Computed values

r2SCAN+rVV10 with HSE06 band edges predicts that P4₂/mnm magnesium fluoride (100) covered by Pnma sodium magnesium fluoride (001) has a VBO (NaMgF₃ relative to MgF₂) of -0.0811 eV and a CBO (NaMgF₃ relative to MgF₂) of -0.103 eV. MACE-MPA-0 (machine-learned potential) predicts that neutral H in an interstitial position in Pd₇Ni [No. 225] (supercell of 32 atoms, under nickel-rich conditions) has a formation enthalpy of -0.24 eV. r²SCAN gives LaMgAg₂Au₄ [No. 166] a D(E_F) with spin-orbit interaction of 0.38 per eV per atom. r²SCAN predicts that HoFe₆Ga₆ [No. 71] has a cell volume per atom of 14.1 Å3/atom. PBEsol predicts that ordered In₀.₇₅Al₀.₂₅N [No. 38] has a wavenumber of the lowest-lying optical phonon at the Brillouin zone centre (negative if imaginary) of 82.51 cm⁻¹, a Tr(κ_L)/3 at 300 K of 62.62 W/mK and an average lattice thermal conductivity of the isotopically pure crystal at 300 K of 63.14 W/mK. r²SCAN gives MgAg₆ [No. 166] an interband imaginary permittivity ε″ at 0.5 eV of 48, an interband imaginary permittivity ε″ at 0.75 eV of 11, an interband imaginary permittivity ε″ at 1 eV of 4.4, an interband imaginary permittivity ε″ at 1.25 eV of 2.3, an interband imaginary permittivity ε″ at 1.5 eV of 1.3 and an interband imaginary permittivity ε″ at 2 eV of 0.64. HSE06 predicts that the (010) facet of Ca₂PbSnO₆ [No. 14] (5.8 Å slab) has an E_surf of 1.04 J m-2. PBEsol gives TaV₂Mo₃ [No. 65] a wavenumber of the lowest-lying optical phonon at the Brillouin zone centre (negative if imaginary) of 137.8 cm⁻¹, a λ_ep of 0.295 and an average distance an electron travels between collisions at 300 K of 12.51 nm. r2SCAN+U+rVV10 gives CuC₂S₂O₆F₆ [No. 2] a shear modulus of elasticity of 12 GPa and a modulus of elasticity of 31 GPa. r²SCAN predicts that Sc₃MgPt₂ [No. 123] has a L* of 76, an a* coordinate in CIELAB color space of 0.00, a b* coordinate in CIELAB colour space of 14 and a C* value in CIELAB color space of 14. PBEsol predicts that HfTiSi [No. 139] has an elastic modulus C33 of 315.5 GPa, an elastic modulus C44 of 97.26 GPa, a free-carrier plasma energy in the ab plane of 4.190 eV, an orientationally averaged ρλ figure of merit of 10.30 10⁻¹⁶ Ω m², a ρλ perpendicular to the c-axis of 10.21 10⁻¹⁶ Ω m² and an out-of-plane (c-axis) ρλ product of 10.49 10⁻¹⁶ Ω m². r2SCAN+rVV10 predicts that SnP₂Se₆ [No. 146] has an incompressibility of 22 GPa. r²SCAN predicts that La23HfAl72 [P-6m2] has a calculated density of 4.15 g/cc, an energy above the lowest-energy combination of other phases of 14 meV/atom, an atomisation energy per atom of 4.17 eV/atom and an electronic DOS g(E_F) of 0.36 per eV per atom. r2SCAN+rVV10 predicts that Sr₅SnSe₆ [No. 12] (T = 300 K) has a third-order anharmonic force in classically sampled thermal configurations as a percent of the harmonic force of 20 and a percentage contribution of four-phonon processes to the scattering of heat-carrying phonons of 21. r2SCAN+rVV10 predicts that the Mössbauer hyperfine parameters of 119Sn in Sn₄As₂P [No. 121] has a Sn isomer shift relative to CaSnO₃ or SnO₂ of 2.56 mm/s, a tin quadrupole splitting Δ of 0.36 mm/s, a V_zz(Sn) of -4.21 ×10²¹ V/m² and a η of the EFG at Sn of 0.35. r2SCAN+rVV10 gives Pd₂PTe₂ [No. 194] a layer thickness z_max − z_min from atomic coordinates of 5.92 Å, a strain ε of the layer when freed from the bulk of -4.7 %, a bulk layer spacing d of 7.98 Å and a closest atomic contact between neighboring layers of 3.33 Å. r2SCAN+U+rVV10 gives CsSn₂VBr₈ [No. 2] a V_zz(V) of -7.63 ×10²¹ V/m², a η of the EFG at V of 0.11, an unsigned quadrupole coupling constant (QCC) of V of 9.59 MHz and a highest V NQR frequency of 2.05 MHz. r²SCAN gives Y2TiMoO8 [I-4] (remark: signs depend on the cell's orientation) an electronic term of the EO tensor element r41 of -1.12 pm/V, an electronic term of the EO tensor element r63 of -1.05 pm/V, an electronic term of the EO tensor element r13 of -0.44 pm/V and an electronic term of the EO tensor element r51 of -0.47 pm/V. r2SCAN+U+rVV10 predicts that Tl₆Fe₃Br₁₄ [No. 1] has a width of the fully spin-polarized energy window below the VBM of 0.18 eV and a spin splitting between the conduction band edges of 0.01 eV. r²SCAN predicts that NaLi₃Ce₂Se₆ [No. 12] has a valence-band separation E_v1 − E_v2 of 0.36 eV. HSE06 gives CrV₂O₄ [No. 88] a calculated energy band gap of 1.86 eV. r2SCAN shifted to the HSE06 gap predicts that K₂Pb(CO₃)₂ [No. 166] has a lowest photon energy with direct absorption coefficient α_dir ≥ 1 μm⁻¹ of 4.85 eV, a calculated absorption onset energy minus bandgap of 0.27 eV, a lowest photon energy with direct absorption coefficient α_dir ≥ 10 μm⁻¹ of 4.93 eV, a direct optical absorption coefficient α at λ = 589 nm of 0.00 per μm and an ideal solar cell efficiency η (thickness L = 0.5 μm, direct absorption) of 0.0 %. r²SCAN gives NbCo₅ [No. 216] a Nb 4d PDOS at E_F (states/eV/Nb atom) of 0.60 and a Co 3d PDOS at E_F (states/eV/Co atom) of 0.91. r²SCAN predicts that Zn₂Ge₂AsP₃ [No. 5] has a minimum germanium–phosphorus bond distance d_min of 2.34 Å, a minimum zinc–phosphorus bond distance d_min of 2.35 Å and a minimum germanium–arsenic bond distance d_min of 2.42 Å. r²SCAN predicts that SnPb₃STe₃ [No. 156] (remark: doubtful: this method may have relaxed the cell to another structure than the given one) has a hole eff. mass (directional harmonic avg.) of 0.330 m_e. r2SCAN+U predicts that Cs4FeRuO6 [C2] has a cell volume per atom of 20.1 Å3/atom. r2SCAN+D3(BJ)-ATM predicts that Sr₂Ag₅Zn₅ [No. 47] has a density of states within about 0.4 eV of the Fermi energy of 0.413 states/eV per atom. r2SCAN + spin-orbit coupling gives C₈H₉F₂N₃O₄ [No. 4] a valence-band spin splitting of 0.00 meV and a conduction band spin-splitting energy of 0.00 meV. r2SCAN + spin-orbit coupling gives AgScCr2O8 [I-4m2] (remark: The undoped crystal's own electrons and holes change the coefficient by 10 μV/K or more up to 10¹⁸ per cm³ at 600 K and up to 10¹⁹ at 900 K, and the second set's often at heavier doping and lower temperature too. Those values, of which some even have their sign reversed, hang on the gap, and on giving electrons and holes the same relaxation time. r2SCAN usually makes a gap too narrow. HSE06 gives these bands a gap of 1.73 eV) a conductivity-to-relaxation-time ratio (undoped, a direction, 600 K) of 0.0027 ×10¹⁸ per Ω m s, a conductivity-to-relaxation-time ratio (undoped, a direction, 900 K) of 0.058 ×10¹⁸ per Ω m s, a σ_c/τ (undoped, 600 K) of 0.0026 ×10¹⁸ per Ω m s and a σ_c/τ (undoped, 900 K) of 0.056 ×10¹⁸ per Ω m s. r²SCAN gives SrCaCu₂Si₂ [No. 164] a volume-specific absorption cross-section σ_abs/V of a small sphere in H₂O (400–700 nm) of 40 μm²/μm³ and a volume-specific absorption cross-section σ_abs/V of a small sphere in H₂O (700–1350 nm) of 4.2 μm²/μm³. r²SCAN gives CdRhNiHg [No. 216] (fixed CdRhNiIn cell) a wavenumber of the lowest-lying optical phonon at the Brillouin zone centre (negative if imaginary) of 131.4 cm⁻¹. r²SCAN gives LaFe₂B₆ [No. 71] a maximum local spin magnetic moment μ_spin within a sphere of 1.79 μB.